C$_8$H$_{24}$FeGe$_4$N$_2$S$_{10}$ [I$\bar{4}$] by r2SCAN+rVV10 -> maximum local spin magnetic moment μ$_{spin}$ within a sphere 3.30 μ_B
FeGe2 [I4/mcm] by r2SCAN -> density 7.77 g/cm³, signed distance to the hull of all other phases (positive above) 130 meV per atom, atomization energy per atom 4.05 eV per atom, electronic density of states at the Fermi level N(E$_F$) 0.15 per eV per atom; vs experiment: density 7.7 g/cm³ (tetragonal)
film of Os(0001) on Zr-terminated CaZrO$_3$(010) (orthorhombic perovskite type) by r2SCAN+rVV10 (remark: this method failed a lab check: a work of adhesion's change between two substrates) -> work of interfacial separation per unit area 1.78 J m-2, min(W$_{sep}$, 2γ_metal) 1.78 J m-2, contact angle (CA) 121 degrees
AsSeS [C2/m] by r2SCAN + SOC (remark: The undoped crystal's own electrons and holes change the coefficient by 10 μV/K or more up to 10¹⁹ per cm³ at 600 K and up to 10²⁰ at 900 K, and the second set's often at heavier doping and lower temperature too. Those values, of which some even have their sign reversed, hang on the gap, and on giving electrons and holes the same relaxation time. r2SCAN usually makes a gap too narrow. HSE06 gives these bands a gap of 0.69 eV) -> undoped electrical conductivity over relaxation time along the best-conducting direction at 300 K 0.0071 ×10¹⁸ per Ω m s, undoped electrical conductivity over relaxation time along the best-conducting direction at 600 K 0.61 ×10¹⁸ per Ω m s, undoped electrical conductivity over relaxation time along the best-conducting direction at 900 K 3.6 ×10¹⁸ per Ω m s, σ$_2$/τ (undoped, 300 K) 0.0040 ×10¹⁸ per Ω m s, σ$_2$/τ (undoped, 600 K) 0.31 ×10¹⁸ per Ω m s, σ$_2$/τ (undoped, 900 K) 1.6 ×10¹⁸ per Ω m s
TiMoAl [P6$_3$/mmc] by PBEsol (remark: without LO-TO splitting) -> highest-frequency Γ mode without LO–TO splitting 390 cm⁻¹
PbMn$_3$I$_8$ [R$\bar{3}$m] by r2SCAN+U+rVV10 -> magnetic ordering temperature in the mean-field approximation 12 K, θ$_{CW}$ 2.7 K, magnon bandwidth 2.2 meV, maximum spin wave speed c$_{max}$ 0.48 km/s, lowest magnon propagation speed 0.05 km/s
CeInSn2Br8 [P2/m] by r2SCAN+U -> [101]-direction electron mass 7.9 m0, effective mass of electrons at an angle of 4° to [10$\bar{1}$] 45 m0
smirnite (Bi$_2$O$_2$(TeO$_3$)), F$_{O}$ defect, 4c site (0.21, 0.25, 0.35) by r2SCAN+rVV10 with HSE06 band edges -> E(+1/−1) - E$_{VBM}$ 2.73 eV, E$_{CBM}$ - E(+1/−1) 0.41 eV
tin(IV) sulfide (SnS$_2$) [R$\bar{3}$m] by r2SCAN+rVV10 -> bulk modulus 35 GPa; vs experiment: SnS2 (berndtite, P-3m1): bulk modulus 29 GPa (single crystal, linear P-V fit to 5 GPa, static compression)
BaMg$_2$Ga$_2$N$_4$ [Cm], T = 300 K by r2SCAN -> cubic anharmonic force as a percentage of the harmonic force at classical thermal displacements 16, 4ph percentage of the scattering rate of heat-carrying modes 5, percentage of κ$_{lat}$ carried by phonon coherences 2
SrNiZn [C2/m] by r2SCAN -> electron occupation of the 3d subshell per nickel atom 9.1, centroid of the occupied Ni 3d PDOS (E$_F$ = 0) -1.58 eV, electron occupation of the 3d subshell per zinc atom 10, centroid of the occupied Zn 3d PDOS (E$_F$ = 0) -7.32 eV
ordered SiSe$_{1.5}$S$_{0.5}$ [P2$_1$] by r2SCAN+rVV10 -> magnetization M 0.00 μB per atom